Calculated properties

Task: estimate the PET-MAD-S 1.6+D3(BJ) (machine-learned potential) result for NaBiSeTe in R3m.
Answer: unit-cell volume (hexagonal axes) 350.4 Å³, number of formula units Z 3 and volume per atom 29.20 Å³

Q: What does rev-vdW-DF2 give for Rb2Rh3Te6 in C2/m?
A: The volume of the unit cell is 687.9 Å³, the number of formula units Z is 2 and the volume per atom is 31.27 Å³.